1. Pd2GaTe in No. 14: r2SCAN G 31 GPa, Young's modulus 84 GPa
2. Sn3Sb4 in No. 166: r2SCAN+rVV10 G 27.1 GPa, Young's modulus 67.7 GPa, negative ratio of transverse to axial strain 0.25, density 6.85 g/cm3, K 44.8 GPa, universal anisotropy index A^U 2.2
3. manganese mononitride in No. 216: r2SCAN G 38 GPa, Young's modulus 107 GPa
4. Ba2AgTeO6 in No. 87: r2SCAN G 39.0 GPa, Young's modulus 105 GPa, negative ratio of transverse to axial strain 0.34, density 6.82 g/cm3, K 105 GPa, universal anisotropy index A^U 0.48
5. bcc chromium: r2SCAN G 122 GPa, Young's modulus 265 GPa, negative ratio of transverse to axial strain 0.09, density 6.65 g/cm3, K 107 GPa, universal anisotropy index A^U 0.12 [measured: shear modulus = 120 GPa (bcc), Young's modulus = 279.1 GPa (isotropic), Poisson's ratio = 0.21 (bcc), density = 7.19 g/cm³ (wrought metal), bulk modulus = 160.2 GPa]
6. Y6CoS5 in C2/m: r2SCAN G 53.6 GPa, Young's modulus 132 GPa, negative ratio of transverse to axial strain 0.23, density 4.80 g/cm3, K 81.4 GPa, universal anisotropy index A^U 0.34
7. Mg2NiO3 in C2/m: r2SCAN+U G 126 GPa, Young's modulus 307 GPa
8. Sr5Sb3 in No. 193: r2SCAN+rVV10 G 23.0 GPa, Young's modulus 56.4 GPa, negative ratio of transverse to axial strain 0.23, density 4.60 g/cm3, K 32.4 GPa, universal anisotropy index A^U 0.58
9. ZnMnF4 in No. 15: r2SCAN+U G 27.7 GPa, Young's modulus 73.2 GPa, negative ratio of transverse to axial strain 0.32, density 4.68 g/cm3, K 64.1 GPa, universal anisotropy index A^U 3.4
10. Y4Sb2AsTe in No. 10: r2SCAN+rVV10 G 45.3 GPa, Young's modulus 112 GPa, negative ratio of transverse to axial strain 0.24, density 5.93 g/cm3, K 70.8 GPa, universal anisotropy index A^U 1.0
11. Cd(NO3)2·4H2O in No. 43: r2SCAN+rVV10 G 12.1 GPa, Young's modulus 31.6 GPa, negative ratio of transverse to axial strain 0.31, density 2.69 g/cm3, K 26.8 GPa, universal anisotropy index A^U 0.31 [measured: density = 2.46 g/cm³]
12. yttrium molybdate in No. 15: r2SCAN G 34.5 GPa, Young's modulus 90.3 GPa, negative ratio of transverse to axial strain 0.31, density 4.80 g/cm3, K 77.7 GPa, universal anisotropy index A^U 0.53 [measured: Y2Mo3O12 (tetragonal, P-421m): density = 4.79 g/cm³]
13. Sc6SbSe3 in No. 11: r2SCAN G 33.6 GPa, Young's modulus 86.9 GPa, negative ratio of transverse to axial strain 0.29, density 4.66 g/cm3, K 67.0 GPa, universal anisotropy index A^U 1.0
14. SiSe2F5 in No. 12: r2SCAN+rVV10 G 19.0 GPa, Young's modulus 49.2 GPa, negative ratio of transverse to axial strain 0.29, density 3.76 g/cm3, K 33.3 GPa, universal anisotropy index A^U 8.3
15. B4TeO8 in No. 15: r2SCAN G 110 GPa, Young's modulus 260 GPa, negative ratio of transverse to axial strain 0.19, density 4.41 g/cm3, K 135 GPa, universal anisotropy index A^U 0.35
16. Lu2GeO5 in C2/c: r2SCAN G 54.8 GPa, Young's modulus 136 GPa, negative ratio of transverse to axial strain 0.24, density 7.73 g/cm3, K 77.5 GPa, universal anisotropy index A^U 1.3
17. Li4ScHf2N5 in No. 11: r2SCAN G 133 GPa, Young's modulus 309 GPa
18. Y3Pd4Ga2 in No. 12: r2SCAN G 18.5 GPa, Young's modulus 52.3 GPa, negative ratio of transverse to axial strain 0.41, density 7.70 g/cm3, K 92.1 GPa, universal anisotropy index A^U 2.1
19. CaMnO(BO3) in Pnma: r2SCAN+U G 62.0 GPa, Young's modulus 159 GPa, negative ratio of transverse to axial strain 0.29, density 3.69 g/cm3, K 116 GPa, universal anisotropy index A^U 1.3
20. Hf3Ni4Si4 in Immm: r2SCAN G 121 GPa, Young's modulus 300 GPa, negative ratio of transverse to axial strain 0.24, density 9.63 g/cm3, K 189 GPa, universal anisotropy index A^U 0.07
21. Ti2Pt9Ge in No. 123: r2SCAN G 83.9 GPa, Young's modulus 226 GPa, negative ratio of transverse to axial strain 0.35, density 17.6 g/cm3, K 243 GPa, universal anisotropy index A^U 0.20
22. La2Ir3Pd2B4 in No. 69: r2SCAN G 70.1 GPa, Young's modulus 187 GPa, negative ratio of transverse to axial strain 0.34, density 11.4 g/cm3, K 188 GPa, universal anisotropy index A^U 0.63
23. MoRhIr4 in Cmmm: r2SCAN G 209 GPa, Young's modulus 523 GPa, negative ratio of transverse to axial strain 0.25, density 18.8 g/cm3, K 348 GPa, universal anisotropy index A^U 0.27
24. MgRh2Ge in No. 225: r2SCAN G 79.5 GPa, Young's modulus 208 GPa, negative ratio of transverse to axial strain 0.31, density 9.07 g/cm3, K 183 GPa, universal anisotropy index A^U 0.01